zinc-blende HgS: calculated and measured properties

C12. Calculations give 40.67 GPa with PET-OMat-S (machine-learned potential), 54.69 GPa with DFT-PBEsol, 53.19 GPa with DFT-r2SCAN, 47.63 GPa with LAK, 50.05 GPa with PET-MAD-S 1.6 (machine-learned potential), 47.33 GPa with optB88-vdW, 57.02 GPa with r²SCAN+rVV10, 61.15 GPa with PBEsol+D3(BJ), 35.83 GPa with BLYP, 52.23 GPa with CHGNet 0.3.0 (machine-learned potential), 45.41 GPa with PW91, 43.43 GPa with MACE-MPA-0 (machine-learned potential), 61.28 GPa with DFT (LDA) and 45.31 GPa with DFT-PBE. In the lab it is 62.2 GPa (β, 300 K).

Entropy at 300 K. Calculations give 87.5 J/(K mol HgS) with DFT-PBEsol and 90.38 J/(K mol HgS) with DFT-PBE. Measurements give 83.3 J/(mol K) (standard entropy, β (metacinnabar, zincblende), 298 K).

C11. Calculations give 68.27 GPa with DFT-r2SCAN, 74.54 GPa with PBEsol+D3(BJ), 55.61 GPa with revPBE, 92.76 GPa with Stillinger-Weber (force field), 77.73 GPa with DFT (LDA), 57.17 GPa with SevenNet-0+D3(BJ) (machine-learned potential), 71.12 GPa with DFT-PBEsol, 70.14 GPa with SG4, 73.35 GPa with CHGNet 0.3.0 (machine-learned potential), 51.46 GPa with BLYP, 63 GPa with PET-MAD-S 1.6+D3(BJ) (machine-learned potential), 61.31 GPa with DFT-PBE, 59.43 GPa with optB88-vdW and 70.05 GPa with WC. In the lab it is 81.3 GPa (cubic).

Thermal expansion at 300 K. Calculations give 6.579 10⁻⁶/K with DFT-PBE, 3.2 10⁻⁶/K with PBEsol, quasi-harmonic to first order and 2.571 10⁻⁶/K with DFT-PBEsol. Measurements give 7.7 10⁻⁶/K (zincblende, 300 K).

Heat capacity at 300 K. Calculations give 47.2 J/(K mol HgS) with PBEsol, quasi-harmonic to first order, at constant pressure, with the electrons' part, if any, 47 J/(K mol HgS) with DFT-PBEsol and 47.56 J/(K mol HgS) with DFT-PBE. Measurements give 48.8 J/(mol K) (heat capacity, sphalerite, 300 K), 11.1 cal/(mol K) (heat capacity, black, 298 K) and 48.54 J/(mol K) (heat capacity, metacinnabar, 298 K).

Density. Calculations give 7.774 g/cm³ with DFT (LDA), 7.495 g/cm³ with r²SCAN+D3(BJ), 7.75 g/cm³ with HSE06+D3, 7.54 g/cm³ with r²SCAN+rVV10, 7.43 g/cm³ with DFT-HSE06, 7.73 g/cm³ with HSEsol, 7.567 g/cm³ with DFT-PBEsol, 7.01 g/cm³ with B3LYP, 7.482 g/cm³ with PBE+D3(BJ), 7.134 g/cm³ with DFT-PBE and 7.381 g/cm³ with DFT-r2SCAN. In the lab it is 7.73 g/cm³ (cubic, black, 293 K), 7.7 g/cm³ (zincblende, 300 K) and 7800 kg/m³, or 7.8 g/cm³ (metacinnabar).